DFT results

monoclinic NiPt₅Si₈V₂ in Pm
functional: revTPSS
remark: another spin order may be lower
total spin moment per formula unit: 2.90 μB

orthorhombic As₂Cs₃In in Ibam
functional: r2SCAN+rVV10
total spin moment per formula unit: 0.00 μB

BeB2C2 in P-3m1
functional: DFT (r2SCAN)
total spin moment per formula unit: 0.00 μB

tetragonal BCoHoS in P4/nmm
functional: DFT (PBE)
remark: 4f moments left out
total spin moment per formula unit: 0.00 μB

monoclinic BrSb₃Zn₂ in C2/c
functional: hybrid DFT (HSE06)
total spin moment per formula unit: 0.00 μB

cubic Al₂BeO₄ in Fd3̄m
functional: DFT (r2SCAN)
total spin moment per formula unit: 0.00 μB

monoclinic Li₂O₃Pb in C2/m
functional: DFT (r2SCAN)
total spin moment per formula unit: 0.00 μB

Ti2CH2 in P-3m1
functional: r2SCAN+D4
total spin moment per formula unit: 0.00 μB

tetragonal CrSb₂ in I4/mcm
functional: DFT (PBEsol)
total spin moment per formula unit: 1.89 μB

orthorhombic Mo₂O₄Sr in Pmmn
functional: DFT (r2SCAN)
remark: the magnetic order is undecided
total spin moment per formula unit: 0.00 μB

tetragonal BeHg₃S₄ in I4̄2m
functional: r2SCAN+rVV10
total spin moment per formula unit: 0.00 μB

Pd4Te3Cl4 in P-1
functional: HSE06+D3
total spin moment per formula unit: 0.00 μB